NaSmTe2 (space group #166), 300 K by r2SCAN+rVV10 -> κ_ph 2.2 W/mK, monoisotopic lattice thermal conductivity 2.3 W/mK, lattice thermal conductivity at a grain size of 100 nm 1.8 W/mK, thermal diffusivity due to phonons 1.8 mm²/s, C_V 1.26 MJ/(m³ K), mode-heat-capacity-weighted average anharmonic linewidth as a percentage of frequency 2.5
MgTi2 (space group #63) by DFT-r2SCAN -> elastic stiffness constant C44 60.6 GPa, elastic stiffness constant C55 28.5 GPa, elastic stiffness constant C66 20.5 GPa